When Tl2WO6 in P2/c is calculated with r2SCAN, the unit cell volume (Z = 4) is 481.3 Å³.

When Ca2Ga2S5 in P-3m1 is calculated with optB88-vdW, the conventional cell volume (9 atoms) is 205.8 Å³ and the volume per atom is 22.86 Å³.

When ScV3O9 in R32 is calculated with r2SCAN, the conventional cell volume (hexagonal axes) is 664.6 Å³, the number of atoms in the cell is 39 and the volume per atom is 17.04 Å³.

When AuSeCl in P-1 is calculated with r²SCAN+D3(BJ), the unit-cell volume is 158.0 Å³ and the number of formula units Z is 2.

When HfNb2N3 in P-3m1 is calculated with PBEsol, the volume of the unit cell is 64.57 Å³, the number of formula units Z is 1 and the volume per atom is 10.76 Å³.

We ran MACE-MPA-0 (machine-learned potential) on CdCu2O3 in Pmmn and found that its volume of the unit cell (Z = 2) is 151.9 Å³.

When TmFe2Si2 in I4/mmm is calculated with r2SCAN, the volume of the unit cell (Z = 2) is 151.6 Å³ and the volume per atom is 15.16 Å³.

When MoP in P63/mmc is calculated with PET-OMat-S (machine-learned potential), the unit cell volume is 58.12 Å³ and the number of formula units Z is 2.

We ran SevenNet-l3i5 (machine-learned potential) on InGaAsBi in P3m1 and found that its volume of the unit cell (Z = 1) is 127.8 Å³.

When MgZn5Se6 in P3m1 is calculated with MACE-MPA-0 (machine-learned potential), the unit cell volume (12 atoms) is 291.9 Å³.

We ran r²SCAN+D3(BJ) on In8Se5S3 in Cm and found that its unit cell volume is 913.6 Å³ and its number of formula units Z is 2.

When Ti2Fe in I4/mmm is calculated with EAM (force field) (remark: doubtful: it relaxed to a cell whose proportions differ from the given one's by over 8%), the volume of the unit cell (6 atoms) is 90.75 Å³.

When RuCu3 in P-6m2 is calculated with HSE06, the unit cell volume (Z = 1) is 49.94 Å³.

We ran r²SCAN+rVV10 on KLaSiSe4 in P21 and found that its volume of the conventional unit cell (Z = 2) is 402.2 Å³.

When Ta6PtSb in Pm-3 is calculated with r2SCAN, the unit cell volume (8 atoms) is 142.6 Å³.

We ran r²SCAN+rVV10 on ordered In0.75Ga0.25Te in R3m and found that its cell volume (hexagonal axes, 48 atoms) is 1652 Å³.

We ran HISS on Ga2GeS in I-42d and found that its unit cell volume is 348.7 Å³ and its number of formula units Z is 4.

When YbPd2 in Fd-3m is calculated with HSE06, the cell volume V is 441.4 Å³, the number of atoms in the cell is 24 and the volume per atom is 18.39 Å³.

We ran r²SCAN+rVV10 on CuAuBr4 in I-4 and found that its unit cell volume (12 atoms) is 342.6 Å³ and its volume per atom is 28.55 Å³.

When TiTe in P-6m2 is calculated with PET-MAD-S 1.6 (machine-learned potential), the cell volume is 42.72 Å³ and the number of formula units Z is 1.

When ZrTaW2Si8 in C222 is calculated with PET-MAD-S 1.6 (machine-learned potential), the cell volume V (Z = 2) is 341.2 Å³.

We ran r²SCAN+rVV10 on CsScO2 in C2/c and found that its unit-cell volume is 377.6 Å³ and its number of formula units Z is 4.

When TiCr2 in Fd-3m is calculated with r²SCAN+rVV10, the unit cell volume is 315.4 Å³ and the number of formula units Z is 8.

When W2Pt3Au3 in P4mm is calculated with MACE-MPA-0 (machine-learned potential), the unit cell volume is 133.9 Å³ and the number of atoms in the cell is 8.

We ran r2SCAN on Ba2UCuO6 in Fm-3m and found that its cell volume V is 586.5 Å³, its number of formula units Z is 4 and its volume per atom is 14.66 Å³.

We ran PBE+U on Sr6FeNi3O12 in R32 and found that its volume of the unit cell (hexagonal axes, 66 atoms) is 875.2 Å³.

We ran r2SCAN on Ti3Co2Ga3 in P-4m2 and found that its unit cell volume (8 atoms) is 112.6 Å³.

When PtTeI2 in P21/m is calculated with rVV10, the cell volume (8 atoms) is 264.9 Å³ and the volume per atom is 33.12 Å³.

When YCuMnGe2 in I-4m2 is calculated with r²SCAN+rVV10, the unit-cell volume is 172.4 Å³ and the number of atoms in the cell is 10.

When MgCu3B in P63/mmc is calculated with r2SCAN, the unit cell volume is 118.6 Å³, the number of atoms in the cell is 10 and the volume per atom is 11.86 Å³.

We ran rMS-RPBEl on TiCrP in P-62m and found that its conventional cell volume (9 atoms) is 114.4 Å³.

We ran r2SCAN on CuHfP2 in P4/nmm and found that its cell volume is 118.2 Å³ and its number of formula units Z is 2.